Simulation summary

[r2SCAN] Zr2V2C3 (C2/m, #12): Zr 4d PDOS per atom integrated over occupied states = 2.9, V 3d PDOS per atom integrated over occupied states = 3.8, normalized first moment of the occupied V 3d projected density of states about EF = -2.74 eV, C 2p PDOS per atom integrated over occupied states = 3.3, normalized first moment of the occupied C 2p projected density of states about EF = -3.83 eV
[r2SCAN] Na4ScNp3S8 (R-3m): average Bader volume per Na atom = 9.5 Å3, average Bader volume per Sc atom = 10.8 Å3, average Bader volume per Np atom = 20.7 Å3, average Bader volume per S atom = 32.3 Å3
[r2SCAN] BaPtGeO6 (P312), at 600 K: a-axis phonon thermal conductivity κph = 2.8 W/m-K, lattice thermal conductivity along [010] = 2.8 W/m-K, lattice thermal conductivity κl in the c direction = 1.4 W/m-K
[r2SCAN+rVV10] gallium(111) [Cmce] deposited on yttrium disilicide (10-10) [P6/mmm]: interfacial work of separation = 1.49 J m-2, minimum interfacial distance = 2.43 Å, contact potential Vc = -0.22 eV
[PBEsol] YLiO2 (P63/mmc): average electron effective mass = 0.49 m₀
[r2SCAN] ZrTi2Te (Cmcm, #63): interband ε2 at 0.5 eV = 74, interband ε2 at 0.75 eV = 59, interband ε2 at 1 eV = 36, interband ε2 at 1.25 eV = 31, interband ε2 at 1.5 eV = 25, interband ε2 at 2 eV = 20
[r2SCAN] BaSrCaFeSe6 (F-43m, #216): min. optical phonon freq. at Γ (imag. as negative) = -51.66 cm-1
[SOGGA11-X] YAgO2 (P63/mmc), at 8 GPa: computed band gap = 6.07 eV
[HSE06] Zr4FeCo (I422, #97): computed band gap = 0.00 eV
[r2SCAN] NbSiAs (P4/nmm, #129): temperature coefficient of resistivity at 300 K = 0.38 % per K, ρ(77 K) = 5.3 uOhm cm, lowest 8 nm nanowire resistivity among the three axes at 300 K = 87 uOhm cm, current-weighted electron mean free path at 300 K = 13 nm, Drude scattering time τ at 300 K = 26 fs, electron thermal conductivity ke at 300 K (WF law) = 18 W/m-K
[r2SCAN] Sr4Ce3PuN8 (R-3m, #166): hull distance = 7 meV/atom, E_coh = 5.17 eV per atom, crystallographic density Dx = 6.88 g/cm³, ΔHf (incl. SOC) = -1.387 eV per atom
[r2SCAN with HSE06 band edges] Na8GeAs4 (Fd-3m), Ge on Na's site, site 48f at 0.4 0.12 0.12, in the growth that favours it most: formation energy E_f of the defect with charge +1 for a Fermi level at the top of the valence band = -0.21 eV, formation energy E_f of the defect with charge 0 for a Fermi level at the top of the valence band = 0.47 eV